DFT results

C$_{12}$H$_{23}$Al$_2$NO in P$\bar{1}$, triclinic | r²SCAN+rVV10 | formation energy per atom: -0.19 eV per atom
Ga$_2$Al$_3$P$_2$Sb$_3$ in R3m, rhombohedral, under 1.5 GPa pressure | HSE06 | softest optical mode frequency at q = 0 (negative if unstable): 38.50 cm⁻¹
AuIn$_4$ intermetallic in I4$_1$/a, tetragonal | PBEsol | lattice parameter a: 6.165 Å | c-axis lattice parameter: 12.57 Å | ρ: 9.126 g/cm3 | average nearest-neighbor distance ⟨d$_{NN}$⟩: 2.847 Å
rubidium neptunium tin bromide RbNpSn$_2$Br$_8$ in P2/m, monoclinic | r²SCAN+U | mean Rb Bader volume: 28.4 Å3 | mean Np Bader volume: 22.5 Å3 | mean Sn Bader volume: 25.2 Å3 | mean Br Bader volume: 42.5 Å3
C3H9Cl3N2Si in P21/c | r²SCAN+rVV10 | convex hull distance ΔE$_{hull}$: 233 meV atom⁻¹ | cohesion energy: 3.89 eV per atom | ρ: 1.62 g/cm3
BaAu$_2$Ga$_5$ intermetallic in Immm, orthorhombic | r²SCAN | lightness (L*): 84 | CIELAB a*: 0.00 | b* value: -1 | metric chroma C*$_{ab}$: 1
bismuth ruthenium oxide BiRuO$_4$ in C2, monoclinic, (001) surface | r²SCAN+rVV10 (remark: may be polar) | surface energy: 0.89 J/m^2
YBiO2I2 in P4mm | HSE06+D3(BJ) | calculated E$_g$: 2.76 eV
Ba$_4$Sb$_6$O$_{19}$ in I23, cubic, fluorine-for-oxygen substitution, Wyckoff 2a (0, 0, 0), at the chemical potential limit that most favors the defect | r²SCAN with HSE06 band edges (remark: further charges may be stable) | formation energy for E$_F$ in the middle of the band gap: -1.41 eV
Si$_{25.4}$Mg$_{11.9}$O$_{62.7}$ glass | r²SCAN+rVV10 (remark: a learned potential made the glass) | mean Z*_Mg: 2.03 e | mean Z*_O: -1.67 e | mean Z*_Si: 3.16 e
niobium ruthenium boride NbRuB in Pmma, orthorhombic, (100) surface, half a layer of Ru termination above NbRuB | r²SCAN | work function φ: 4.16 eV
NaLi$_2$Sb$_3$S$_6$ in C2/m, monoclinic | HSE06 | calculated E$_g$: 1.46 eV
a-HfO$_2$–crystalline Ti$_3$MoN$_4$ interface, with 2 O/nm² at the interface | r²SCAN with HSE06 band edges (remark: a learned potential made the glass; doubtful) | p-SBH: 3.692 eV
strontium silver germanide SrAg$_4$Ge$_2$ in Cmmm, orthorhombic | r²SCAN | N_4d(E$_F$) of Sr in states/(eV·Sr atom): 0.35 | N_4d(E$_F$) of Ag in states/(eV·Ag atom): 0.057 | N_4s(E$_F$) of Ge in states/(eV·Ge atom): 0.062 | N_4p(E$_F$) of Ge in states/(eV·Ge atom): 0.47
Y$_2$NS in R$\bar{3}$m, rhombohedral | r²SCAN, harmonic | maximum phonon frequency (r2SCAN): 389 cm⁻¹ | lowest cell-doubling phonon frequency (r2SCAN, negative if imaginary): 95 cm⁻¹ | r2SCAN ratio of the top to the bottom of the first phonon gap (1 if gapless): 1.08 | volumetric lattice heat capacity C$_V$/V at 298 K from r2SCAN harmonic phonons: 2.064 MJ/(m³·K)
scandium titanium carbide ScTi$_5$C$_6$ in C2/m, monoclinic | r²SCAN | plasma frequency ω$_p$: 4.59 eV | Fermi-surface rms average of v$_F$: 6.17 ×10⁵ m/s | interconnect figure of merit ρλ: 15.5 ×10⁻¹⁶ Ω m² | smallest intraband plasma frequency: 4.50 eV | maximum plasma frequency: 4.65 eV | resistivity scaling figure of merit ρλ for the best axis: 14.9 ×10⁻¹⁶ Ω m²
TiV2O7 in Pa-3 | r²SCANh | calculated E$_g$: 3.23 eV
yttrium hafnium sulfide Y$_2$HfS$_5$ in Cmcm, orthorhombic | r²SCAN+rVV10 | convex hull distance ΔE$_{hull}$: 116 meV atom⁻¹ | cohesion energy: 5.94 eV per atom | ρ: 4.03 g/cm3 | formation enthalpy with spin-orbit coupling: -2.090 eV per atom
H$_6$Cu$_3$ZnO$_6$Cl$_2$ in P$\bar{3}$m1, trigonal, iron-for-copper substitution, site fraction 1/6 | r²SCAN | calculated largest eigenvalue gap in the neighborhood of the Fermi level: 0.797 eV | calculated HOMO-LUMO energy gap ΔE$_{HL}$: 0.000 eV
TaSe3 in P21/m, (20-1) surface | r²SCAN+rVV10 | surface energy: 0.26 J/m^2
Bi24TiSb7Te48 in Cm | r²SCAN+rVV10 (remark: the magnetic order is undecided) | max. atomic moment: 0.83 μB | spontaneous magnetization: 0.00 T | min(E$_{non}$-FM) − E$_{FM}$: 0.0 meV per magnetic atom
magnesium molybdenum telluride MgMo$_3$Te$_4$ in P$\bar{1}$, triclinic, neutral tellurium vacancy, under tellurium-rich conditions | r²SCAN | ΔE$_f$: 2.42 eV
Ba3Ag2Zn3 in Cmcm | r²SCAN | plasma frequency ω$_p$: 2.51 eV | Fermi-surface rms average of v$_F$: 3.11 ×10⁵ m/s | interconnect figure of merit ρλ: 27.5 ×10⁻¹⁶ Ω m² | smallest intraband plasma frequency: 1.93 eV | maximum plasma frequency: 3.03 eV | resistivity scaling figure of merit ρλ for the best axis: 20.6 ×10⁻¹⁶ Ω m²
Mg2Cu3Si in P63/mmc | r²SCAN | N_3d(E$_F$) of Cu in states/(eV·Cu atom): 0.066 | N_3p(E$_F$) of Si in states/(eV·Si atom): 0.40